Crystal; Symmetry; System; Functional; Result
1T-S2Ta; -; freestanding sheet, 4-layer-thick film; DFT-LDA; cleavage energy Ecl 0.32 J m-2
cubic BiMn6O12P; F-43m; -; r2SCAN meta-GGA; net magnetic moment μ 1.30 Bohr magnetons per atom